## Ni₃Fe₂V(PO₄)₆ (R3)
r2SCAN+U results
mean Bader charge (Ni): 1.50 e
mean Bader charge (Fe): 2.05 e
mean Bader charge (V): 2.43 e
mean Bader charge (P): 3.89 e
mean Bader charge (O): -1.43 e

## YMn₆As₄ (P6̄m2)
r2SCAN meta-GGA results
mean Bader charge (Y): 1.71 e
mean Bader charge (Mn): 0.65 e
mean Bader charge (As): -1.40 e

## Ac₂NI₂Cl (Ibam)
r2SCAN+rVV10 results
mean Bader charge (Ac): 2.07 e
mean Bader charge (N): -1.84 e
mean Bader charge (I): -0.74 e
mean Bader charge (Cl): -0.81 e

## BaSmCuS₃ (Cmcm)
r2SCAN meta-GGA results
mean Bader charge (Ba): 1.50 e
mean Bader charge (Sm): 1.92 e
mean Bader charge (Cu): 0.40 e
mean Bader charge (S): -1.27 e